Computed values

HSE06 gives CsLiUF8 [I-4, tetragonal] a calculated least direct gap of 4.55 eV, a calculated band gap with spin-orbit coupling of 4.08 eV and a calculated least direct gap with spin-orbit coupling of 4.09 eV.
PBEsol predicts that Sc2BiAsO6 [R3m, rhombohedral] (remark: without LO-TO splitting) has a highest zone-center phonon of 738 cm-1.
DD-RSH-CAM gives a substitutional Nb impurity at the Si site in MgSiAsP [I2_12_12_1, orthorhombic] a transition level above valence band (+1/0) of 0.80 eV, a transition level below conduction band (+1/0) of 1.23 eV, a transition level above valence band (0/-1) of 1.73 eV and a transition level below conduction band (0/-1) of 0.30 eV.
r²SCAN predicts that TiMoGe [Pnma, orthorhombic] has a quadrupole coupling size (Mo) of 3.32 MHz, a highest NQR line (Mo) of 0.994 MHz, a field gradient Vzz (Ge) of -5.96 ×10²¹ V/m², a field gradient's asymmetry (Ge) of 0.08, a quadrupole coupling size (Ge) of 28.2 MHz and a highest NQR line (Ge) of 4.71 MHz.
r²SCAN gives tilasite (CaMg(AsO4)F) a distance to the next valence band of 0.01 eV.
r²SCAN with HSE06 band edges predicts that a substitutional Co impurity at the Mo site in ErMoO4F [P2_1/c, monoclinic] (in the growth environment that most promotes this defect) has a formation energy with Fermi level at valence band top (charge +1) of 3.24 eV, a formation energy with Fermi level at valence band top (charge 0) of 4.62 eV, a formation energy with Fermi level at valence band top (charge -1) of 6.86 eV, a formation energy with Fermi level at valence band top (charge -2) of 9.79 eV and a formation energy with Fermi level at valence band top (charge -3) of 14.34 eV.
vdW-DF-cx gives CaZnAl [P4/nmm, tetragonal] a calculated band gap of 0.0 eV.
r²SCAN+rVV10 predicts that BaSrBiInS5 [Cmc2_1, orthorhombic] has a magnetic moment of 0.0 μB/atom.
r²SCAN+U predicts that Rb2Mn(SO4)2·6H2O(001) [P2_1/c, monoclinic] (terminated by H (out of OH2), with half a layer of H, OH (out of OH2) and 2 O beneath) has a tensile surface stress averaged over directions of 0.2 N/m.
GW (G0W0 from r²SCAN) gives SrAg2SiSeS3 [P1, triclinic] a calculated band gap of 1.7 eV.
r²SCAN predicts that Rb3AlP2 [Ibam, orthorhombic] has a r2SCAN gap without the coupling of 0.96 eV.
r²SCAN predicts that K3Sr(PO4)2 [C2/m] has a mean Bader charge (K) of 0.87 e, a mean Bader charge (Sr) of 1.67 e, a mean Bader charge (P) of 3.86 e and a mean Bader charge (O) of -1.50 e.
r²SCAN gives BaSnV2O8 [P-3, trigonal] a rms displacement at 298 K (O, c) of 0.128 Å and a rms displacement at 298 K (O, perpendicular to c) of 0.131 Å.
r²SCAN gives La2Ir4PdGe3 [P-4m2, tetragonal] a mean interband ε2 from 800 to 2500 nm of 37.
the study of doping limits (r²SCAN, against HSE06's band edges) predicts that KGe2N3 [Cmc2_1, orthorhombic] has a n-type doping limit below the conduction-band bottom of 0.15 eV, a p-type doping limit above the valence-band top of 0.72 eV and a higher doping limit of 0.72 eV.
PBEsol gives SnSe2 [Fdd2] (remark: without LO-TO splitting) a highest zone-center phonon of 255 cm-1.